Computed values

DFT-r2SCAN gives FeCoPt₆ (space group P4/mmm) a DOS at E_F of 0.82 per eV per atom.
DFT-r2SCAN gives Zr₃Zn₃Ga₂ (space group Cmcm) a DOS at E_F of 0.57 per eV per atom.
DFT-r2SCAN gives SrNi4Sn6 (space group I-42m) a DOS at E_F of 0.54 per eV per atom.
DFT-r2SCAN gives Dy₃Ni₆Ga₂ (space group Im3̄m) a DOS at E_F of 0.65 per eV per atom.
DFT-r2SCAN gives spinel copper thiochromite a DOS at E_F of 0.28 per eV per atom.
DFT-r2SCAN predicts that Hf₃Ti (space group Pmm2) has a DOS at E_F of 0.69 per eV per atom.
DFT-r2SCAN predicts that Hf₂Ni₉As (space group P4/mmm) has a DOS at E_F of 0.32 per eV per atom.
DFT-r2SCAN predicts that InHf5S8 (space group C2/m) has a DOS at E_F of 0.51 per eV per atom.
DFT-r2SCAN predicts that MnCo (space group Pmm2) has a DOS at E_F of 0.61 per eV per atom.
r2SCAN+rVV10 predicts that Ag₂PtBr₅ (space group Cmcm) has a DOS at E_F of 0.061 per eV per atom.
DFT-r2SCAN predicts that Pr₂₁Fe₈C₁₂Bi₇ (space group Fm3̄m) has a DOS at E_F of 0.42 per eV per atom.
DFT-r2SCAN gives Y₄GeSi₃ (space group Pmm2) a DOS at E_F of 0.46 per eV per atom.
DFT-r2SCAN predicts that HoNiSn (space group Pnma) has a DOS at E_F of 0.52 per eV per atom.
DFT-r2SCAN gives Sc₄GaC₂Sb (space group P6̄m2) a DOS at E_F of 0.21 per eV per atom.
DFT-r2SCAN gives Y₂Sc₄Al₃N₃ (space group C2/c) a DOS at E_F of 0.21 per eV per atom.
DFT-r2SCAN predicts that Zr2MnFe3 (space group R-3m) has a DOS at E_F of 0.34 per eV per atom.
DFT-r2SCAN predicts that Ca₅FePb₃ (space group P6₃/mcm) has a DOS at E_F of 0.46 per eV per atom.
DFT-r2SCAN gives MgCu₃ (space group Pm3̄m) a DOS at E_F of 0.30 per eV per atom.
DFT-r2SCAN predicts that TiCu (space group P4mm) has a DOS at E_F of 0.62 per eV per atom.
DFT-r2SCAN predicts that Mg₂Pt₂In (space group Immm) has a DOS at E_F of 0.28 per eV per atom.
DFT-r2SCAN gives Y₂IrPdGa₄ (space group Amm2) a DOS at E_F of 0.48 per eV per atom.